chromium(110)–barium oxide (001) interface | r2SCAN+rVV10 (remark: this method failed a lab check: a work of adhesion's change between two substrates) | work of interfacial separation per unit area 1.00 J/m2 | adhesion work (no more than twice the surface energy of the metal) 1.00 J/m2 | Young–Dupré contact angle 133 degrees
Mn2CuCaBa2F14 in C2/c | r2SCAN+U (remark: without LO-TO splitting) | highest-frequency Γ mode without LO–TO splitting 619 cm^-1
ZrN in P-62m, on the lattice of ZrO | HSE06 | mean density of states in a window of roughly ±0.2 eV centred on EF 0.247 states/eV per atom
MnGd6Po2 in P-62m | r2SCAN | theoretical energy gap 0.00 eV
BeCu2Br4 in I-42m | r2SCAN shifted to the HSE06 gap | n∞ 1.94 | high-frequency dielectric constant 3.75 | RI at 589 nm 1.98 | optical birefringence (λ → ∞) 0.010 | birefringence at 589 nm 0.012 | Abbe value 28
In3AuY in I4mm | r2SCAN | imaginary part of the interband dielectric function at 3 eV 19 | imaginary part of the interband dielectric function at 5 eV 3.8
SrCa2Au in P4mm | BLYP | basal-plane resistivity scaling figure of merit (ρ0λ) 20.48 10⁻¹⁶ Ω m² | ρ0λ along c 20.33 10⁻¹⁶ Ω m²
C15H23NO5 in P1 | r2SCAN+rVV10 | principal EFG component Vzz at the N site -6.46 ×10²¹ V/m² | ηQ(N) 0.22 | absolute value of eQV_zz/h at the nitrogen nucleus 3.19 MHz | N NQR frequency ν_NQR (highest line) 2.57 MHz
ZrIrSi in Pnma | r2SCAN+rVV10 | heat of formation -1.20 eV atom⁻¹
Ni2Zr2Ge in P4/mbm | r2SCAN | electron occupation of the 4p subshell per germanium atom 3.1 | occupied Ge 4p band center relative to the Fermi level -3.44 eV
CoK2Br2Cl4 in C2/m | r2SCAN+U+rVV10 | density of electronic states at εF 0.29 per eV per atom
Sn6MgBa2 in P-3m1 | r2SCAN | average Bader charge of Ba 1.22 e | average Bader charge of Mg 1.43 e | average Bader charge of Sn -0.65 e
orthorhombic ruthenium diboride (100) on a monoclinic yttrium orthosilicate (11-1) substrate | r2SCAN+rVV10 with HSE06 band edges (remark: this method failed a lab check: a barrier's change between two metals on one substrate) | electron Schottky barrier 2.37 eV | hole Schottky barrier 4.19 eV
cubic boron phosphide (100)/cubic gallium nitride (100), lattice match 2 | r2SCAN+rVV10 | ΔEv (BP relative to GaN) 1.94 eV
2H-SnS2 in P-3m1, Fe on Sn's site | r2SCAN+rVV10 with HSE06 band edges (remark: further charges may be stable) | spectral width of the emission at T = 300 K (h⁺ capture, initial q = -1) 0.28 eV
ScYO3 in Pnma, Y 3d XPS peak, reference: yttrium, in space group 194 | r2SCAN | VBM-referenced binding energy (BE) 155.02 eV | BE shift -0.78 eV | initial-state BE shift -3.02 eV | final-state screening contribution to the chemical shift 2.25 eV
NaHTe in P2_1/m | PBEsol | compression modulus 16 GPa
Au2BaF8 in I-4 | r2SCAN | C16 -5.0 GPa
Rh2HfEu in P4/mmm | r2SCAN | distance between the nearest hafnium and rhodium atoms 2.75 Å | distance between the nearest europium and rhodium atoms 3.14 Å
Ge4SSe2Te in I-42m | r2SCAN | heat of formation 0.16 eV atom⁻¹
SnZnCu2SeS3 in P1, Li dopant on a Zn site (Li_Zn) | HSE06 | trap level Et − Ev (0/-1) 0.06 eV | trap depth Ec − Et (0/-1) 1.10 eV
W4Si3Ge5 in Imm2, at 5 GPa | r2SCAN | minimum optical phonon frequency ω_min at the Γ point (imaginary modes negative) 133.4 cm^-1
ZrCr2NiO6 in Pca2_1 | r2SCAN+U | net magnetization 0.00 μB per atom
AlIn3NAs3 in P3m1 | r2SCAN | VRH shear modulus G 31.01 GPa | aggregate Young's modulus Y (VRH) 81.17 GPa | C11 110.6 GPa | C12 52.17 GPa | C13 42.42 GPa | C33 142.9 GPa